Computed values

r²SCAN+rVV10 with HSE06 band edges run on Ge₄Se₉ (Pca2₁, no. 29), N-for-Se substitution, under growth conditions most conducive to the defect, on the 4a site at (0.18, 0.54, 0.81) (remark: further charges may be stable) finished: formation energy at the VBM for charge state +2 = 3.04 eV, formation energy at the VBM for charge state +1 = 2.67 eV, formation energy at the VBM for charge state 0 = 3.41 eV, formation energy at the VBM for charge state -1 = 3.90 eV
r²SCAN with HSE06 band edges run on Al₇BN₈ (Cm, no. 8), N self-interstitial, at the allowed chemical potentials that minimize its formation energy (remark: further charges may be stable) finished: formation energy at the VBM for charge state +1 = 2.31 eV, formation energy at the VBM for charge state 0 = 3.75 eV, formation energy at the VBM for charge state -1 = 6.41 eV, formation energy at the VBM for charge state -2 = 10.80 eV